tetragonal LuNi2B2C (space group No. 139) | LAK | volume of the unit cell (Z = 2) 128.8 Å³
tetragonal LaSnGe2 (space group No. 123) | r²SCAN | volume of the unit cell (Z = 1) 95.16 Å³
orthorhombic Pd2Pt2Cu (space group No. 63) | SevenNet-0 (machine-learned potential) | volume of the unit cell (20 atoms) 295.5 Å³ | volume per atom 14.77 Å³
α-SnSe (space group No. 62) | r2SCAN+rVV10 | volume of the unit cell (Z = 4) 218.3 Å³
trigonal Al3CoNi (space group No. 156) | HSE06 | volume of the unit cell (5 atoms) 66.68 Å³ | volume per atom 13.34 Å³
trigonal Na2Ge(OH)6 (space group No. 147) | r2SCAN+rVV10 | volume of the unit cell (Z = 1) 129.1 Å³ | volume per atom 8.610 Å³
rhombohedral KNbO3 (space group No. 160) | LDA | volume of the unit cell (hexagonal axes, 15 atoms) 185.4 Å³
tetragonal Th2NiSnN2As2 (space group No. 115) | MACE-MPA-0 (machine-learned potential) | volume of the unit cell 154.2 Å³ | number of formula units Z 1 | volume per atom 19.28 Å³
trigonal Sb4SiSe4 (space group No. 164) | r2SCAN+D4 | volume of the unit cell (Z = 1) 244.6 Å³
SnSb2S2Te2 (space group I-4m2) | PET-MAD-S 1.6 (machine-learned potential) | volume of the unit cell 397.8 Å³ | number of atoms in the cell 14 | volume per atom 28.42 Å³
orthorhombic SiH3Cl (space group No. 31) | PET-MAD-S 1.6+D3(BJ) (machine-learned potential) | volume of the unit cell (Z = 2) 160.9 Å³
K2MgCdBr6 (space group P21/c) | r²SCAN | volume of the unit cell 1182 Å³ | number of formula units Z 4
monoclinic Lu2HgO2Br4 (space group No. 12) | r²SCAN | volume of the unit cell 434.7 Å³ | number of formula units Z 2
orthorhombic ScZrNO2 (space group No. 24) | PBEsol | volume of the unit cell 246.4 Å³ | number of atoms in the cell 20
tetragonal Rb2CaAu2H2 (space group No. 139) | r²SCAN | volume of the unit cell (Z = 2) 378.1 Å³ | volume per atom 27.01 Å³
hexagonal CaTa4O11 (space group No. 182) | AM05 | volume of the unit cell 410.6 Å³ | number of formula units Z 2 | volume per atom 12.83 Å³
tetragonal BaNiAuSn2 (space group No. 129) | r²SCAN | volume of the unit cell 238.6 Å³ | number of atoms in the cell 10
MgAg2GeTe4 (space group Fmm2) | PBEsol | volume of the unit cell (32 atoms) 996.0 Å³
farringtonite-type Co3(PO4)2 | r2SCAN+U | volume of the unit cell (26 atoms) 321.6 Å³
rhombohedral Ga6AlAs6Sb (space group No. 160) | PBEsol | volume of the unit cell (hexagonal axes) 988.8 Å³ | number of atoms in the cell 42 | volume per atom 23.54 Å³
orthorhombic Ga2BAs3 (space group No. 36) | SevenNet-l3i5 (machine-learned potential) | volume of the unit cell (Z = 4) 479.9 Å³
BaCaTi2O6 (space group Pmm2) | PBE | volume of the unit cell 129.7 Å³ | number of formula units Z 1
trigonal Mg3S2Te (space group No. 156) | r²SCAN | volume of the unit cell (Z = 1) 156.2 Å³
monoclinic Sn7Se2Te5 (space group No. 12) | MACE-MPA-0 (machine-learned potential) | volume of the unit cell 874.6 Å³ | number of formula units Z 2
tetragonal Mg5SSe4 (space group No. 119) | PBEsol | volume of the unit cell 507.6 Å³ | number of formula units Z 2
Tb2NH3 (space group Pn-3m) | PBE | volume of the unit cell (12 atoms) 152.5 Å³
tetragonal MnNi2Si (space group No. 131) | PBEsol (remark: not the ground state) | volume of the unit cell (Z = 4) 179.1 Å³ | volume per atom 11.19 Å³
Cu5In (space group C2/m) | PET-OMat-S (machine-learned potential) | volume of the unit cell 161.6 Å³ | number of atoms in the cell 12
NbP2 (space group Immm) | r²SCAN | volume of the unit cell 195.8 Å³ | number of atoms in the cell 12
orthorhombic PdSn4 (space group No. 68) | r²SCAN | volume of the unit cell 483.9 Å³ | number of formula units Z 4
tetragonal LaYCu2O2Te2 (space group No. 99) | HSE06 | volume of the unit cell 157.1 Å³ | number of atoms in the cell 8 | volume per atom 19.63 Å³
YbAg (space group Pm-3m) | r²SCAN | volume of the unit cell 47.32 Å³ | number of formula units Z 1 | volume per atom 23.66 Å³